Simulation summary

Task: estimate the DFT (PBEsol) result for AgCd<sub>2</sub>InSe<sub>2</sub>S<sub>2</sub> (Fmm2, orthorhombic).
Answer: conventional cell volume 828.9 Å³, number of atoms in the cell 32 and volume per atom 25.90 Å³

Task: estimate the r2SCAN meta-GGA result for RbLiZnF6 (P312).
Answer: conventional cell volume (Z = 1) 138.7 Å³

Q: What does r2SCAN meta-GGA give for Nd2Zn17 (R-3m)?
A: The conventional cell volume (hexagonal axes, Z = 3) is 906.3 Å³ and the volume per atom is 15.90 Å³.

Q: What does DFT (PBEsol) give for CeHgSn (P6<sub>3</sub>mc, hexagonal)?
A: The conventional cell volume (6 atoms) is 150.5 Å³.

Q: What does r2SCAN meta-GGA give for θ-Fe<sub>3</sub>C?
A: The conventional cell volume is 153.9 Å³, the number of formula units Z is 4 and the volume per atom is 9.620 Å³.

Q: What does r2SCAN meta-GGA give for In<sub>2</sub>AlN<sub>2</sub>As (P3m1, trigonal)?
A: The conventional cell volume (12 atoms) is 210.1 Å³.

Task: estimate the DFT (PBEsol) result for hydrophilite (CaCl<sub>2</sub>).
Answer: conventional cell volume (6 atoms) 164.4 Å³

Q: What does DFT (PBEsol) give for Pt<sub>4</sub>Ti<sub>3</sub>PdSi<sub>2</sub>Ge<sub>2</sub> (I4mm, tetragonal)?
A: The conventional cell volume (Z = 2) is 368.9 Å³ and the volume per atom is 15.37 Å³.